Simulation summary

Calculations on Sr₅YZn₆ [Cmmm, orthorhombic] with DFT-r2SCAN yield a K0 of 32 GPa. With DFT-r2SCAN, we obtain for TiPd₂Pt₃ [Cmmm, orthorhombic] a zz component of the Ti electric-field-gradient tensor in its principal axis system of 1.00 ×10²¹ V/m², a quadrupole asymmetry parameter for titanium of 0.43, an unsigned quadrupole coupling constant (QCC) of Ti of 5.96 MHz, a highest-frequency Ti NQR line of 1.25 MHz, a zz component of the Pd electric-field-gradient tensor in its principal axis system of -4.55 ×10²¹ V/m² and a quadrupole asymmetry parameter for palladium of 0.07. Calculations on Na₂CuPuCl₈ [P1̄, triclinic] with DFT-HSE06 yield a calculated Eg of 2.23 eV. Calculations on CaTiNbIr₂ [I4̄m2, tetragonal] with DFT-r2SCAN yield an average interband dielectric loss factor ε″ over the 800–2500 nm band of 27. With DFT-r2SCAN, we obtain for Pt₈ZnAl₂ [C2/m, monoclinic] a 450 nm reflectance of 58 %, a 550 nm reflectance of 62 %, a 633 nm reflectance of 64 % and a 650 nm reflectance of 64 %. Calculations on ZrSnTe₄ [Cmc2₁, orthorhombic] with MS-B86bl (remark: doubtful: the gap is so narrow that the bands may be inverted) yield an effective mass of electrons of 0.33 m_e. With DFT-r2SCAN, we obtain for CeCu6O8I [Fm-3m] a volume per atom of 12.7 A^3/atom. Calculations on Pd₃PtZn₄ [Pmmm, orthorhombic] with DFT-r2SCAN yield a DOS at EF with SOC of 0.28 per eV per atom. With GW (G0W0 from r2SCAN), we obtain for AgInOS [P2₁/c, monoclinic] an onset energy of strong light absorption (abs. coeff. 10/μm) of 2.822 eV, a reflectance at 589 nm of 21.22 %, a real part of the complex refractive index at 589 nm of 2.658, an extinction coefficient κ (λ = 589 nm) of 0.341, a real part of the complex refractive index at 193 nm of 2.090 and an extinction coefficient κ (λ = 193 nm) of 1.602. With DFT-HSE06, we obtain for Pd₃Ni₁₃ [P6̄m2, hexagonal] (pressurized to 2.5 GPa) a net magnetic moment μ of 0.80 μ_B/atom. With DFT-r2SCAN, we obtain for Y₂Pd₅Au₅ [C2/m, monoclinic] a calculated band-gap energy (incl. SOC) of 0.00 eV. With r2SCAN+U, we obtain for strontium molybdate(IV) (SrMoO₃) [P2₁/m, monoclinic] a mean Bader charge on strontium atoms of 1.63 e, a mean Bader charge on molybdenum atoms of 2.33 e and a mean Bader charge on oxygen atoms of -1.32 e. Calculations on Ti₄CoCu [P4/mmm, tetragonal] with DFT-r2SCAN yield a mean Bader charge on titanium atoms of 0.66 e, a mean Bader charge on cobalt atoms of -1.47 e and a mean Bader charge on copper atoms of -1.15 e. With DFT-r2SCAN, we obtain for Y₂GeRuO₈ [C2, monoclinic] an effective mass of electrons of 3.70 m_e. Calculations on calcium heptafluorotantalate (CaTaF₇) [P2₁/m, monoclinic] with DFT-r2SCAN yield a calculated spin-orbit-corrected direct band-gap energy of 6.24 eV. With r2SCAN+U, we obtain for V₄O₅F₇ [P1, triclinic] an avg. Bader vol. (V) of 6.9 Å3, an avg. Bader vol. (O) of 14.6 Å3 and an avg. Bader vol. (F) of 13.7 Å3. Calculations on VTe4O12 [P1] with DFT-r2SCAN yield a Néel point of 2.0 K, a MFA critical temperature Tc of 4.9 K, a Weiss constant θ of -0.86 K, a bandwidth of the spin-wave dispersion of 3.6 meV and a maximum magnon propagation speed of 1.8 km s⁻¹. With DFT-r2SCAN, we obtain for rutile germanium dioxide a fixed-lattice el-ph contribution to dE_g/dT at 300 K of -0.30 meV/K, an explicit (electron-phonon) part of the zero-point shift of Eg of -368 meV and an electron-phonon renormalization of the band gap at 300 K (fixed lattice) of -405 meV. With r2SCAN+rVV10 with HSE06 band edges, we obtain for F on the Te site (F_Te) in GST124 (GeSb₂Te₄) [R3m, rhombohedral] (Wyck. 3a, frac. coords. 0 0 0.11, most defect-favoring growth limit) an energy of formation for net charge +1 with the electron chemical potential at the VBM of 1.08 eV, an energy of formation for net charge 0 with the electron chemical potential at the VBM of 1.04 eV and an energy of formation for net charge -1 with the electron chemical potential at the VBM of 1.04 eV. With DFT-r2SCAN, we obtain for a neutral Pd-on-Ag antisite (Pd_Ag) in PdAg₂GaF₆ [P1̄, triclinic] (supercell size: 30 atoms) a mean radial displacement of the defect's first coordination shell (positive outward) of -0.056 angstrom and a maximum host-atom displacement of 0.339 angstrom. Calculations on the (1 1 0) surface of Ti₄IrAu [P4/mmm, tetragonal] (thickness t = 8.6 Å) with HSEsol yield a DOS within ~0.2 eV of EF of 0.605 states/eV per atom. Calculations on CuMg₃O₄ [Cmmm, orthorhombic] with DFT-r2SCAN (remark: has imaginary modes) yield a softest phonon mode frequency (negative if unstable) of -117 cm^-1, a high-frequency edge of the phonon DOS of 685 cm^-1 and an ωLO,max at Γ of 685 cm^-1. Calculations on MgAl₂TiO₆ [R3, rhombohedral] ([0001] axis strained uniaxially by -1.2%) with rigid-ion Morse (force field) (remark: without LO-TO splitting) yield a highest Γ-point phonon frequency of 862 cm^-1. With r2SCAN+rVV10 with HSE06 band edges, we obtain for Pca21 ZrO2(210) on R-3c NaNO3(10-11) a band offset VBM(ZrO₂) − VBM(NaNO₃) of 0.752 eV and a band offset CBM(ZrO₂) − CBM(NaNO₃) of 1.12 eV. With DFT-r2SCAN, we obtain for an oxygen divacancy (V_O–V_O) in IGZO (InGaZnO₄) [P2/m, monoclinic] (alloy with ordered site occupancy) a binding energy of the complex for (V_O-V_O)•• from V_O× + V_O•• (> 0 is attractive) of 0.79 eV and a binding energy of the complex for (V_O-V_O)× from V_O× + V_O× (> 0 is attractive) of 0.14 eV. With r2SCAN+rVV10, we obtain for the (1 0 1̄) surface of Cs₆Ta₅ReOCl₄F₃₀ [P1, triclinic] a surface energy γ of 0.16 J/m². Calculations on Na2CdTe2 [Ibam] with r2SCAN+rVV10 yield an energy spacing of the two uppermost valence bands of 0.02 eV. With LAK, we obtain for CH₇N₇O₄ [Pc, monoclinic] (remark: doubtful) a direction-averaged hole mass mh (harmonic mean) of 4.589 m_e. With r2SCAN + spin-orbit coupling, we obtain for Y₂Fe₁₅Co₂ [R3̄m, rhombohedral] a MAE density of -0.073 MJ/m³, a magneto-crystalline anisotropy energy E_MCA of -0.0069 meV per magnetic atom and a net spin magnetization of 1.88 T. With DFT-r2SCAN, we obtain for La₂Ag₆Zn₃ [P6̄2m, hexagonal] a lightness (L*) of 83, an a* (CIELAB colour) of 2, a b* of 6 and a C*ab of 6. Calculations on VSn₂ [P6₄22, hexagonal] (lattice parameters set to NbSn₂ values) with DFT-r2SCAN yield a calculated Eg of 0.00 eV. With r2SCAN+rVV10, we obtain for P63/mmc Hf(0001) on C2/m BaBiO3(20-1) a shortest interatomic distance across the interface of 1.96 angstrom and an interfacial dipole energy of 2.27 eV.